| Crystal | Symmetry | Theory | Result |
|---|---|---|---|
| InZnZrSc | Pmmm, no. 47 | r²SCAN | EFG tensor eigenvalue Vzz for Sc 2.02 ×10²¹ V/m²; ηQ(Sc) 0.22; Sc quadrupolar coupling constant CQ (absolute value) 10.7 MHz; highest-frequency Sc NQR line 2.29 MHz; EFG tensor eigenvalue Vzz for Zr -1.13 ×10²¹ V/m²; ηQ(Zr) 0.93 |
| Nb6TaTi | Amm2, no. 38 | r²SCAN | EFG tensor eigenvalue Vzz for Ti 0.64 ×10²¹ V/m²; ηQ(Ti) 0.37; Ti quadrupolar coupling constant CQ (absolute value) 3.81 MHz; highest-frequency Ti NQR line 0.804 MHz; EFG tensor eigenvalue Vzz for Ta 1.09 ×10²¹ V/m²; ηQ(Ta) 0.05 |
| Ca2Fe2Ni15 | R-3m | r²SCAN | EFG tensor eigenvalue Vzz for Ca 1.69 ×10²¹ V/m²; ηQ(Ca) 0.00; Ca quadrupolar coupling constant CQ (absolute value) 1.67 MHz; highest-frequency Ca NQR line 0.358 MHz; EFG tensor eigenvalue Vzz for Fe -0.97 ×10²¹ V/m²; ηQ(Fe) 0.00 |
| AlRh2Sc | P4/mmm, no. 123 | r²SCAN | EFG tensor eigenvalue Vzz for Al 0.96 ×10²¹ V/m²; ηQ(Al) 0.00; Al quadrupolar coupling constant CQ (absolute value) 3.39 MHz; highest-frequency Al NQR line 1.02 MHz |
| InAgY3 | Cmcm, no. 63 | r²SCAN | EFG tensor eigenvalue Vzz for Ag -3.18 ×10²¹ V/m²; ηQ(Ag) 0.09; EFG tensor eigenvalue Vzz for In 1.62 ×10²¹ V/m²; ηQ(In) 0.15; In quadrupolar coupling constant CQ (absolute value) 30.3 MHz; highest-frequency In NQR line 5.04 MHz |
| Ca5In2 | Ibam | r²SCAN | EFG tensor eigenvalue Vzz for In -0.70 ×10²¹ V/m²; ηQ(In) 0.91; In quadrupolar coupling constant CQ (absolute value) 13.0 MHz; highest-frequency In NQR line 2.01 MHz |
| RhTi4Hf | C2/m, no. 12 | r²SCAN | EFG tensor eigenvalue Vzz for Hf 8.79 ×10²¹ V/m²; ηQ(Hf) 0.62; Hf quadrupolar coupling constant CQ (absolute value) 717 MHz; highest-frequency Hf NQR line 147 MHz; EFG tensor eigenvalue Vzz for Rh -4.24 ×10²¹ V/m²; ηQ(Rh) 0.71 |
| ZrHfCTe | R3m, no. 160 | r²SCAN | EFG tensor eigenvalue Vzz for Hf 11.9 ×10²¹ V/m²; ηQ(Hf) 0.00; Hf quadrupolar coupling constant CQ (absolute value) 970 MHz; highest-frequency Hf NQR line 208 MHz; EFG tensor eigenvalue Vzz for Zr 3.46 ×10²¹ V/m²; ηQ(Zr) 0.00 |
| CaMnP2O7 | P-1 | r²SCAN+U | EFG tensor eigenvalue Vzz for Ca 2.89 ×10²¹ V/m²; ηQ(Ca) 0.47; Ca quadrupolar coupling constant CQ (absolute value) 2.85 MHz; highest-frequency Ca NQR line 0.597 MHz; EFG tensor eigenvalue Vzz for Mn -1.80 ×10²¹ V/m²; ηQ(Mn) 0.26 |
| Nb3ScS6 | P6322, no. 182 | r²SCAN | EFG tensor eigenvalue Vzz for Sc -3.50 ×10²¹ V/m²; ηQ(Sc) 0.00; Sc quadrupolar coupling constant CQ (absolute value) 18.6 MHz; highest-frequency Sc NQR line 3.99 MHz; EFG tensor eigenvalue Vzz for S 2.06 ×10²¹ V/m²; ηQ(S) 0.71 |
| CuCsTe | C2/m, no. 12 | r²SCAN+rVV10 | EFG tensor eigenvalue Vzz for Cs 3.15 ×10²¹ V/m²; ηQ(Cs) 0.22; Cs quadrupolar coupling constant CQ (absolute value) 0.261 MHz; highest-frequency Cs NQR line 0.056 MHz; EFG tensor eigenvalue Vzz for Cu 9.17 ×10²¹ V/m²; ηQ(Cu) 0.17 |
| Ga3AcSr | Cmcm, no. 63 | r²SCAN | EFG tensor eigenvalue Vzz for Sr 1.01 ×10²¹ V/m²; ηQ(Sr) 0.83; Sr quadrupolar coupling constant CQ (absolute value) 7.48 MHz; highest-frequency Sr NQR line 1.17 MHz; EFG tensor eigenvalue Vzz for Ac -4.47 ×10²¹ V/m²; ηQ(Ac) 0.26 |